[r2SCAN+rVV10] K₂AgCeCl₈ (potassium silver cerium chloride) in P-1: energy above hull = 61 meV/atom, cohesive energy = 3.50 eV/atom, density = 2.82 g/cm³
[r2SCAN+rVV10] CuGa₅Se₈ (copper gallium selenide) in C2: energy of formation = -0.66 eV per atom
[DFT (r2SCAN)] Sc₄RuCu₂Al intermetallic in R-3m: states at the Fermi level per eV per atom of its element (Sc 3d) = 0.68, states at the Fermi level per eV per atom of its element (Ru 4d) = 0.25, states at the Fermi level per eV per atom of its element (Cu 3d) = 0.13, states at the Fermi level per eV per atom of its element (Al 3p) = 0.24
[r2SCAN+rVV10] Pb4MgSeS4 in I4/m (remark: without LO-TO splitting): top optical phonon = 232 cm⁻¹
[DFT (r2SCAN)] ScIn2GaN4 in C2/m, +1.5% biaxial strain in the (010) plane (remark: without LO-TO splitting): top optical phonon = 602 cm⁻¹
[r2SCAN+SOC] tetragonal Rb₂TeBr₆, electrons as charge carriers: highest power factor over relaxation time (300 K) = 12 ×10¹⁰ W/(m K² s), highest power factor over relaxation time (600 K) = 26 ×10¹⁰ W/(m K² s), highest power factor over relaxation time (900 K) = 32 ×10¹⁰ W/(m K² s)
[r2SCAN+rVV10] WC (11-20)/Sm (0001) interface: work of separation = 3.63 J/m², shortest distance across = 2.35 Å, contact potential = 1.32 eV
[r2SCAN+rVV10 shifted to the HSE06 gap] ordered Mg₀.₅Cd₀.₅Se in P3m1: refractive index at 589 nm (across c) = 2.73, refractive index at 589 nm (along c) = 2.92
[DFT (r2SCAN)] Cr₆GaGe (chromium gallium germanide) in Pm-3: elastic constant (C11) = 221 GPa, elastic constant (C12) = 15.2 GPa, elastic constant (C44) = 92.7 GPa
[r2SCAN+rVV10] PbBrCl in R-3m: energy above hull = 86 meV/atom, cohesive energy = 3.16 eV/atom, density = 5.45 g/cm³, formation energy with spin-orbit coupling = -1.092 eV/atom
[DFT (r2SCAN)] ScVCo₂Sb₂ (scandium vanadium cobalt antimonide) in Pmn2₁: electron density of states mass = 3.1 m_e, effective density of conduction states at 300 K = 1.4e+20 per cm³, distance to the next conduction band = 0.00 eV, hole mass = 1.5 m_e, hole density of states mass = 2.9 m_e, effective density of valence states at 300 K = 1.2e+20 per cm³
[DFT (PBEsol)] MgBi₂N (magnesium bismuth nitride) in P6₃/mmc: volume = 21.6 Å³ per atom
[DFT (r2SCAN)] BaRhIn₄ intermetallic in Pmma: states at the Fermi level = 0.29 per eV per atom
[r2SCAN+rVV10] cubic CdS (100)/hexagonal MoTe₂ (0001) interface: work of separation = 0.328 J/m², shortest distance across = 3.12 Å, interface dipole = 0.454 eV
[r2SCAN+rVV10] antiperovskite InCe₃C: largest atomic moment = 0.70 μB, magnetisation = 0.23 T, size of the spin polarisation at Fermi level = 42 %, lead of parallel spins over the best other order = 17 meV per magnetic atom
[DFT (r2SCAN)] Ag9Au2Zn in P4/mmm: computed band gap with spin-orbit coupling = 0.00 eV
[DFT (r2SCAN)] CaAuF₆ (calcium gold fluoride) in P-1: elastic constant (C45) = -0.8 GPa, elastic constant (C46) = -3.1 GPa, elastic constant (C56) = 9.3 GPa
[r2SCAN+rVV10] C₃H₁₀N₂O₃ in P2₁/c: electron mass (at 2° from [101]) = 1.0 m_e, electron mass (along b) = 1.1 m_e, electron mass (at 4° from [10−1]) = 2.2 m_e
[r2SCAN shifted to the HSE06 gap] AgLaOSe in P4/nmm: refractive index at long wavelengths = 2.56, electronic permittivity = 6.54, refractive index at 589 nm = 2.79, birefringence at long wavelengths = 0.022, birefringence at 589 nm = 0.027, onset of direct absorption at 1 per μm = 2.22 eV
[DFT (r2SCAN)] FeRhAs₆ (iron rhodium arsenide) in C2/m: elastic constant (C46) = 0.0 GPa
[DFT (r2SCAN)] Zr₂Ni₃AuAl₂ intermetallic in P3m1: mean interband ε2 from 800 to 2500 nm = 25
[DFT (r2SCAN)] Sc₂AuAl₃ intermetallic in Pmm2: states at Fermi level with spin-orbit coupling = 0.56 per eV per atom
[r2SCAN with HSE06 band edges] BaSiO3 in P212121, O vacancy, site 4a at 0.24 0.08 0.9, in the growth that favours it most (remark: further charges may be stable): formation energy with Fermi level in mid gap = 0.34 eV
[DFT (r2SCAN)] Ba₇Pt₂Au₂In intermetallic in I4/mmm: volume = 42.4 Å³ per atom